Simulation summary

| compound | space group | case | theory | remark | result |
|---|---|---|---|---|---|
| HgCdSe2 | I-42d | - | rSCAN | - | formation enthalpy -0.49 eV per atom |
| Sn2PbGeSe8 | P2/m | - | HSE03 | - | calculated bandgap energy 0.00 eV |
| TiMnB (titanium manganese boride) | P-62m | - | DFT (r2SCAN) | - | ratio of absorption cross-section to particle volume for a small sphere suspended in water at wavelengths of 400 to 700 nm 12 μm²/μm³; ratio of absorption cross-section to particle volume for a small sphere suspended in water at wavelengths of 700 to 1350 nm 4.2 μm²/μm³ |
| Pnma YScO3(110) on R3m Sb2TeSe2(0001) | - | - | r²SCAN+rVV10 | - | work of separation (WoS) 0.35 J/m²; shortest interatomic distance across the interface 3.11 Å |
| V2IrSi | Immm | - | DFT (r2SCAN) | - | ratio of absorption cross-section to particle volume for a small sphere suspended in water at wavelengths of 400 to 700 nm 10 μm²/μm³; ratio of absorption cross-section to particle volume for a small sphere suspended in water at wavelengths of 700 to 1350 nm 3.6 μm²/μm³ |
| Sr-Zr-Pt-Ga compound SrZrPt2Ga2 | P-3m1 | - | DFT (r2SCAN) | metallic, and in good metals electrons carry most of the heat | B/G 2.65; P-wave velocity VP 3.81 km s⁻¹; shear sound velocity 1.91 km s⁻¹; mean sound velocity vm 2.14 km s⁻¹; T_Debye 232 K; κ_min 0.56 W m⁻¹ K⁻¹ |
| Ba2GaVO6 | Fm-3m | on the lattice of Ba2GaNbO6 | DD-RSH-CAM | - | calculated bandgap energy 3.55 eV |
| Ag-Au-Zn compound Ag5Au4Zn | P-1 | - | DFT (r2SCAN) | - | worst-axis ρ0λ 12.2 ×10⁻¹⁶ Ω m² |
| Ti3B4(001)/HoAs(100) | - | - | r²SCAN+rVV10 | - | work of separation (WoS) 1.74 J/m²; shortest interatomic distance across the interface 2.63 Å; contact potential difference Φ(Ti3B4) − Φ(HoAs) -0.32 eV |
| In-Sn-Bi compound InSnBi | Pnma | under biaxial strain of +1% in the (010) plane | DFT (r2SCAN) | - | volume per atom 29.8 Å³/atom |
| BaAgP (barium silver phosphide) | P63/mmc | - | DFT (r2SCAN) | - | magnetic moment 0.00 μ_B/atom |
| K6Tl2Sb3 (potassium thallium antimonide) | C2/c | - | hybrid DFT (HSE06) | - | calculated bandgap energy 0.51 eV |
| Ba3ZnO4 (barium zinc oxide) | Pnma | - | r²SCAN+U ΔSCF, scaled to measurement | - | estimated lowest 4f→5d absorption energy of Ce³⁺ 2.89 eV |
| Ba3SrO4 (barium strontium oxide) | Cmmm | - | DFT (r2SCAN) | - | directionally averaged hole effective mass (harmonic mean) 0.978 mₑ |
| SrRhPdAs2 (strontium rhodium palladium arsenide) | I-4m2 | - | DFT (r2SCAN) | - | formation enthalpy -0.80 eV per atom |
| CsTi5Te8 | C2/m | - | r²SCAN+rVV10 | - | elastic constant C44 28.5 GPa; elastic constant C55 23.0 GPa; elastic constant C66 35.6 GPa; elastic constant C15 6.6 GPa; elastic constant C25 2.4 GPa; elastic constant C35 -1.0 GPa |
| Ba-In-Ga compound Ba2InGa2 | C2/c | - | DFT (r2SCAN) | - | volume per atom 32.1 Å³/atom |
| Mg3O2(OH)2 | P-3m1 | - | r²SCAN+rVV10 | - | incompressibility 90 GPa |
| RbScO2 (rubidium scandium oxide) | R-3m | (0001) slab, top layer half a layer of Rb, then O, from the bulk band edges | hybrid DFT (HSE06) | The ionisation energy lies outside the usual range, so it may be wrong | CBM depth below vacuum -3.13 eV |
| TiClF3 | I41/a | - | DFT (r2SCAN) | - | calculated Eg^dir 3.53 eV |
| Sc5Zr5Ge6 (scandium zirconium germanide) | Amm2 | - | DFT (r2SCAN) | - | worst-axis ρ0λ 47.2 ×10⁻¹⁶ Ω m² |
| Sr3Th2HfP6 | C2/m | - | r²SCAN+rVV10 | - | E_hull 30 meV per atom; cohesive energy per atom 5.40 eV per atom; density 5.84 g/cc; formation energy with SOC -1.524 eV per atom |
| La2Cu4AsP3 | P-4m2 | - | DFT (r2SCAN) | - | interband part of Im ε(ω) at a photon energy of 0.5 eV 15; interband part of Im ε(ω) at a photon energy of 0.75 eV 11; interband part of Im ε(ω) at a photon energy of 1 eV 12; interband part of Im ε(ω) at a photon energy of 1.25 eV 13; interband part of Im ε(ω) at a photon energy of 1.5 eV 11; interband part of Im ε(ω) at a photon energy of 2 eV 19 |
| 2H-LiTaSe2 | - | - | GW (G0W0@PBE) | - | calculated bandgap energy 0.97 eV |